DFT results

r2SCAN meta-GGA run on Ni8Si2As in #12 finished: avg. Bader charge (Ni) = -0.12 e, avg. Bader charge (Si) = 0.59 e, avg. Bader charge (As) = -0.22 e
r²SCAN+rVV10 run on Y3Ag4ScS8 in #166 finished: avg. Bader charge (Ag) = 0.50 e, avg. Bader charge (Y) = 2.02 e, avg. Bader charge (Sc) = 1.89 e, avg. Bader charge (S) = -1.24 e